DFT results

yttrium copper indium selenide (Y2CuInSe4) [Cmcm, #63] | r²SCAN+rVV10 | energy above the ground-state hull 56 meV/atom | cohesive energy of the solid 4.76 eV per atom | D_calc 5.58 g/cc
NiBrCl [Pmn2_1, #31] | r²SCAN+U+rVV10 | energy above the ground-state hull 5 meV/atom | D_calc 4.40 g/cc
antimony trisulfate [R-3c, #167] | r²SCAN | energy above the ground-state hull 18 meV/atom | cohesive energy of the solid 4.19 eV per atom | D_calc 3.50 g/cc | formation energy with SOC -1.360 eV per atom; vs experiment: Sb2(SO4)3 (P21/c): formation enthalpy = -2402.5 kJ/mol, or -1.4647 eV/atom (298 K)
EuSbF8 [P2_1/m, #11] | r²SCAN | energy above the ground-state hull 0.0 meV/atom | cohesive energy of the solid 4.23 eV per atom | D_calc 5.00 g/cc | formation energy with SOC -3.055 eV per atom